First-principles data

compound, space group, system, functional, remark, result
C4H5NO4S, P-1, -, r²SCAN+D3(BJ), -, "calculated direct gap Eg,dir 4.010 eV"
zirconium triselenide, P21/m, under +0.75% shear between [010] and [100], r²SCAN+D3(BJ), -, "calculated direct gap Eg,dir 0.900 eV"
Zn3SeS2, Cc, -, HSE06, -, calculated Eg^dir 2.99 eV; calculated energy gap including spin-orbit interaction 2.92 eV
intermetallic Ni4PtAl, C2/m, -, r2SCAN, -, Ni-3d N(EF) per eV per Ni atom 1.07; Pt-5d N(EF) per eV per Pt atom 0.47; Al-3p N(EF) per eV per Al atom 0.19
magnesium manganese oxide (Mg7Mn5O12), P3m1, -, r²SCAN+U, -, energy above hull (E_hull) 16 meV/atom; ρ 4.41 g/cm3
lanthanum nickel platinum germanide (La3Ni2Pt2Ge4), Immm, "V_{Ge}^{×} defect, 4i site at (0, 0, 0.45), Ge-rich conditions", r2SCAN, -, formation energy of the unrelaxed defect 2.15 eV; change in net magnetic moment 0.0 μ_B
BaMgF4, Cmc21, -, PBE0, -, ΔHf -3.88 eV/atom
Ce3Au3Bi4, I-43d, -, r²SCAN+rVV10, -, electron effective mass 0.35 mₑ
C14H18Ag2Br4N2, P21/c, -, r²SCAN+rVV10, -, ΔHf -0.15 eV/atom
Ag2TeSeS2, Cc, -, r²SCAN+rVV10, -, first-neighbor distance r(Te–S) 2.41 Å; first-neighbor distance r(Te–Se) 2.51 Å; first-neighbor distance r(Ag–S) 2.53 Å
HfNbNi14, P4/mmm, -, r2SCAN, -, ρλ figure of merit along the worst transport axis 27.6 ×10⁻¹⁶ Ω m²; transport spin polarization 38 %
KNaTeO3·3H2O, P31c, -, r2SCAN, -, elastic modulus c11 52.3 GPa; elastic modulus c12 15.4 GPa; elastic modulus c13 20.3 GPa; elastic modulus c33 42.1 GPa; elastic modulus c44 18.7 GPa; elastic modulus c15 0.0 GPa
magnesium cadmium oxide (Mg2CdO3), Cc, -, r2SCAN, -, position of the strongest infrared absorption band 495 cm-1; infrared intensity IIR of the strongest IR-active phonon 519 km/mol; ΣI_IR 3022 km/mol; highest polar LO phonon frequency 655 cm-1
germanium, -, "oxygen diffusing interstitially, diamond-cubic, net charge 0", RPA+ on HSE06's orbitals, "At the highest saddle the closed shell isn't the lowest electronic state; HSE06's gap at that k-point is only 0.46 eV in one structure, and the RPA is unsure at small gaps; The program warned of gap_may_close", migration energy Em for 3D transport 2.17 eV
intermetallic CaBi, P63/mmc, -, r²SCAN+rVV10, -, real part ε1 of the complex permittivity for 633 nm light 3.7; ε″(633 nm) 0.72
scandium dihydrogen phosphate, R3c, -, HSE06, -, calculated Eg^dir 7.35 eV; calculated energy gap including spin-orbit interaction 7.35 eV